DFT results

SrZn2WN4 [#121] | r2SCAN | strongest infrared line wavenumber 729 1/cm | intensity of the strongest infrared line 4086 km/mol | total integrated IR intensity 9357 km/mol | highest polar longitudinal optical phonon frequency 838 1/cm
Hg3ZnS4 [#215] | r2SCAN+rVV10 and r2SCAN | strongest infrared line wavenumber 200 1/cm | intensity of the strongest infrared line 2478 km/mol | total integrated IR intensity 3016 km/mol | highest polar longitudinal optical phonon frequency 294 1/cm
rhombohedral lanthanum cobalt manganite | PBEsol+U | strongest infrared line wavenumber 403 1/cm | intensity of the strongest infrared line 2214 km/mol | total integrated IR intensity 9450 km/mol | highest polar longitudinal optical phonon frequency 646 1/cm
CaMg2P2 [#164] | r2SCAN | strongest infrared line wavenumber 322 1/cm | intensity of the strongest infrared line 1569 km/mol | total integrated IR intensity 2781 km/mol | highest polar longitudinal optical phonon frequency 401 1/cm
perovskite DyVO3 | r2SCAN+U and HSE06 | strongest infrared line wavenumber 456 1/cm | intensity of the strongest infrared line 860 km/mol | total integrated IR intensity 4539 km/mol
Sr3NiIrO6 [#167] | PBEsol+U | strongest infrared line wavenumber 559 1/cm | intensity of the strongest infrared line 1660 km/mol | total integrated IR intensity 6607 km/mol | highest polar longitudinal optical phonon frequency 628 1/cm
Zn3In2Se6 [R3] | r2SCAN+rVV10 and r2SCAN | strongest infrared line wavenumber 208 1/cm | intensity of the strongest infrared line 382 km/mol | total integrated IR intensity 1848 km/mol | highest polar longitudinal optical phonon frequency 251 1/cm
CoBr2·2H2O [#12] | r2SCAN+U+rVV10 and PBEsol+U | strongest infrared line wavenumber 3576 1/cm | intensity of the strongest infrared line 3553 km/mol | total integrated IR intensity 7577 km/mol | highest polar longitudinal optical phonon frequency 3631 1/cm
Sr6BiFe(BO3)6 [#148] | r2SCAN+U and HSE06 | strongest infrared line wavenumber 1175 1/cm | intensity of the strongest infrared line 8479 km/mol | total integrated IR intensity 26442 km/mol | highest polar longitudinal optical phonon frequency 1352 1/cm
K2MoO2S2 (potassium dithiomolybdate) [#15] | r2SCAN+rVV10 and r2SCAN | strongest infrared line wavenumber 850 1/cm | intensity of the strongest infrared line 628 km/mol | total integrated IR intensity 2167 km/mol | highest polar longitudinal optical phonon frequency 909 1/cm
6H-perovskite Ba3ZnRu2O9 | r2SCAN and HSE06 | strongest infrared line wavenumber 631 1/cm | intensity of the strongest infrared line 3429 km/mol | total integrated IR intensity 12828 km/mol | highest polar longitudinal optical phonon frequency 720 1/cm
orthorhombic potassium cadmium fluoride | r2SCAN | strongest infrared line wavenumber 388 1/cm | intensity of the strongest infrared line 151 km/mol | total integrated IR intensity 928 km/mol | highest polar longitudinal optical phonon frequency 461 1/cm
Sn2OF2 [#12] | r2SCAN+rVV10 and r2SCAN | strongest infrared line wavenumber 529 1/cm | intensity of the strongest infrared line 1074 km/mol | total integrated IR intensity 3066 km/mol | highest polar longitudinal optical phonon frequency 639 1/cm
SrFe3(CO3)4 [#146] | r2SCAN+U and HSE06 | strongest infrared line wavenumber 1373 1/cm | intensity of the strongest infrared line 8203 km/mol | total integrated IR intensity 16609 km/mol | highest polar longitudinal optical phonon frequency 1603 1/cm
Mg2ZnN2 [#139] | r2SCAN | strongest infrared line wavenumber 360 1/cm | intensity of the strongest infrared line 2124 km/mol | total integrated IR intensity 3915 km/mol | highest polar longitudinal optical phonon frequency 823 1/cm
melanothallite (Cu2OCl2) | r2SCAN and HSE06 | strongest infrared line wavenumber 531 1/cm | intensity of the strongest infrared line 268 km/mol | total integrated IR intensity 950 km/mol | highest polar longitudinal optical phonon frequency 585 1/cm